Compound  Space group  Functional  Result
delta-Pd₂Al₃  P-3m1  r2SCAN+D3(BJ)  cell volume 78.30 Å³; number of atoms in the cell 5
ScHfZnIn  P4mm  rev-vdW-DF2  unit cell volume (4 atoms) 78.85 Å³; volume per atom 19.71 Å³